Calculated properties

| Crystal | Symmetry | Theory | Result |
|---|---|---|---|
| In2GaAlN4 | Cm | GGA-PBE | cell volume 215.1 Å³; number of formula units Z 2 |
| Th2PaSbO5 | P4/nmm | r2SCAN+rVV10 | cell volume (18 atoms) 290.2 Å³ |
| Na21CaZr12O35(NO2) | Pm | HSE | cell volume (Z = 1) 920.2 Å³ |
| MgSi2O5 | P2/c | r²SCAN | cell volume (16 atoms) 190.4 Å³ |
| Zr3TiN2 | Amm2 | MACE-MPA-0 (machine-learned potential) | cell volume 182.9 Å³; number of formula units Z 2 |
| MgIn2 | I41/amd | r²SCAN | cell volume 571.2 Å³; number of atoms in the cell 24 |
| Sr8AuN4 | R-3m | r2SCAN+rVV10 | cell volume (hexagonal axes, Z = 3) 1094 Å³; volume per atom 28.05 Å³ |
| BiCd4O(BO3)3 | Cm | HSE | cell volume (36 atoms) 442.4 Å³ |